Calculated properties

Nb5Si3 (pentaniobium trisilicide) in I4/mcm, #140, temperature: 600 K; DFT (r2SCAN) (remark: metallic, and in good metals electrons carry most of the heat; by r2SCAN, their part is 29 W/(m K) at 300 K; the lattice part leaves out scattering by electrons, so may be too high); κL,a 6.3 W m-1 K-1; b-direction phonon thermal conductivity kph 6.3 W m-1 K-1; κL along c 5.9 W m-1 K-1
MnCoBi2O6 in C2/c, #15, temperature: 300 K; r2SCAN+U; κL,a 2.5 W m-1 K-1; b-direction phonon thermal conductivity kph 2.1 W m-1 K-1; κL along c 2.6 W m-1 K-1
ZnBeSi2As4 in I-4, #82, temperature: 600 K; DFT (r2SCAN); lattice heat conductivity 17 W m-1 K-1; isotopically pure lattice thermal conductivity 18 W m-1 K-1; lattice contribution to the thermal conductivity with 100 nm grains 6.8 W m-1 K-1; lattice thermal diffusivity 8.8 mm²/s; constant-volume heat capacity 1.97 MJ/(m³ K); anharmonic phonon linewidth as a percentage of phonon frequency (weighted by heat capacity) 1.1
Sr3Lu4O9 in R3, at 600 K; DFT (r2SCAN); κL,a 2.2 W m-1 K-1; b-direction phonon thermal conductivity kph 2.2 W m-1 K-1; κL along c 2.3 W m-1 K-1
nordenskiöldine (CaSnB2O6), temperature: 300 K; DFT (r2SCAN); lattice heat conductivity 11 W m-1 K-1; isotopically pure lattice thermal conductivity 12 W m-1 K-1; lattice contribution to the thermal conductivity with 100 nm grains 6.8 W m-1 K-1; lattice thermal diffusivity 4.7 mm²/s; constant-volume heat capacity 2.37 MJ/(m³ K); anharmonic phonon linewidth as a percentage of phonon frequency (weighted by heat capacity) 1.2
SnMg3Te4 in P2/c, #13, temperature: 300 K; r2SCAN+rVV10; κL,a 1.6 W m-1 K-1; b-direction phonon thermal conductivity kph 1.5 W m-1 K-1; κL along c 1.6 W m-1 K-1
VNb6Tl2Cl18 in R-3, #148, temperature: 600 K; r2SCAN+U; lattice heat conductivity 0.31 W m-1 K-1; isotopically pure lattice thermal conductivity 0.31 W m-1 K-1; lattice contribution to the thermal conductivity with 100 nm grains 0.30 W m-1 K-1; lattice thermal diffusivity 0.17 mm²/s; constant-volume heat capacity 1.77 MJ/(m³ K); anharmonic phonon linewidth as a percentage of phonon frequency (weighted by heat capacity) 7.3
orthorhombic copper cadmium germanium selenide, temperature: 300 K; DFT (r2SCAN); κL,a 3.8 W m-1 K-1; b-direction phonon thermal conductivity kph 3.0 W m-1 K-1; κL along c 3.8 W m-1 K-1
Mg2ZnMnO4 in I-42m, at 600 K; r2SCAN+U; κL,a 18 W m-1 K-1; b-direction phonon thermal conductivity kph 18 W m-1 K-1; κL along c 13 W m-1 K-1
TaIrMgO6 in P42nm, #102, temperature: 300 K; DFT (r2SCAN); lattice heat conductivity 9.6 W m-1 K-1; isotopically pure lattice thermal conductivity 9.6 W m-1 K-1; lattice contribution to the thermal conductivity with 100 nm grains 5.4 W m-1 K-1; lattice thermal diffusivity 3.4 mm²/s; constant-volume heat capacity 2.78 MJ/(m³ K); anharmonic phonon linewidth as a percentage of phonon frequency (weighted by heat capacity) 1.6
pyrochlore indium digermanate, temperature: 300 K; DFT (r2SCAN); lattice heat conductivity 2.6 W m-1 K-1; isotopically pure lattice thermal conductivity 2.7 W m-1 K-1; lattice contribution to the thermal conductivity with 100 nm grains 2.3 W m-1 K-1; lattice thermal diffusivity 0.91 mm²/s; constant-volume heat capacity 2.92 MJ/(m³ K); anharmonic phonon linewidth as a percentage of phonon frequency (weighted by heat capacity) 5.5
LiCdBO3 (lithium cadmium borate) in P-1, #2, temperature: 300 K; DFT (r2SCAN); lattice heat conductivity 6.1 W m-1 K-1; isotopically pure lattice thermal conductivity 6.3 W m-1 K-1; lattice contribution to the thermal conductivity with 100 nm grains 3.3 W m-1 K-1; lattice thermal diffusivity 2.4 mm²/s; constant-volume heat capacity 2.52 MJ/(m³ K); anharmonic phonon linewidth as a percentage of phonon frequency (weighted by heat capacity) 2.6
CaHfB2O6 in R-3, #148, temperature: 600 K; DFT (r2SCAN); lattice heat conductivity 3.4 W m-1 K-1; isotopically pure lattice thermal conductivity 3.5 W m-1 K-1; lattice contribution to the thermal conductivity with 100 nm grains 2.7 W m-1 K-1; lattice thermal diffusivity 1.1 mm²/s; constant-volume heat capacity 3.13 MJ/(m³ K); anharmonic phonon linewidth as a percentage of phonon frequency (weighted by heat capacity) 3.4
hexagonal nickel monoselenide in P63/mmc, #194, temperature: 600 K; DFT (r2SCAN); κL,a 2.5 W m-1 K-1; b-direction phonon thermal conductivity kph 2.5 W m-1 K-1; κL along c 2.5 W m-1 K-1
ZnCu2SiTe2S2 in Fmm2, #42, temperature: 600 K; DFT (r2SCAN); κL,a 2.2 W m-1 K-1; b-direction phonon thermal conductivity kph 2.4 W m-1 K-1; κL along c 1.9 W m-1 K-1
CaMgGe in Pnma, at 300 K; DFT (r2SCAN); lattice heat conductivity 4.6 W m-1 K-1; isotopically pure lattice thermal conductivity 4.7 W m-1 K-1; lattice contribution to the thermal conductivity with 100 nm grains 3.4 W m-1 K-1; lattice thermal diffusivity 2.7 mm²/s; constant-volume heat capacity 1.68 MJ/(m³ K); anharmonic phonon linewidth as a percentage of phonon frequency (weighted by heat capacity) 1.1
LaSe2 in P21/c, at 300 K; r2SCAN+rVV10; κL,a 2.6 W m-1 K-1; b-direction phonon thermal conductivity kph 2.7 W m-1 K-1; κL along c 2.4 W m-1 K-1
Ag2InBS4 in I-4, at 300 K; DFT (r2SCAN); κL,a 0.72 W m-1 K-1; b-direction phonon thermal conductivity kph 0.72 W m-1 K-1; κL along c 0.49 W m-1 K-1
PtSr3O6 in R-3, #148, temperature: 600 K; DFT (r2SCAN); κL,a 2.9 W m-1 K-1; b-direction phonon thermal conductivity kph 2.9 W m-1 K-1; κL along c 2.1 W m-1 K-1
scheelite-type europium(III) vanadate, temperature: 600 K; DFT (r2SCAN); lattice heat conductivity 3.3 W m-1 K-1; isotopically pure lattice thermal conductivity 3.3 W m-1 K-1; lattice contribution to the thermal conductivity with 100 nm grains 2.7 W m-1 K-1; lattice thermal diffusivity 1.1 mm²/s; constant-volume heat capacity 3.09 MJ/(m³ K); anharmonic phonon linewidth as a percentage of phonon frequency (weighted by heat capacity) 3.5
NdTlSe2 in R-3m, #166, temperature: 300 K; r2SCAN+rVV10; κL,a 1.7 W m-1 K-1; b-direction phonon thermal conductivity kph 1.7 W m-1 K-1; κL along c 1.2 W m-1 K-1
AlInZnTe4 in I-4, #82, temperature: 600 K; r2SCAN+rVV10; κL,a 2.1 W m-1 K-1; b-direction phonon thermal conductivity kph 2.1 W m-1 K-1; κL along c 2.4 W m-1 K-1
CaAlH5 in P21/c, at 300 K; DFT (r2SCAN); lattice heat conductivity 5.3 W m-1 K-1; isotopically pure lattice thermal conductivity 5.3 W m-1 K-1; lattice contribution to the thermal conductivity with 100 nm grains 3.8 W m-1 K-1; lattice thermal diffusivity 2.9 mm²/s; constant-volume heat capacity 1.79 MJ/(m³ K); anharmonic phonon linewidth as a percentage of phonon frequency (weighted by heat capacity) 2.2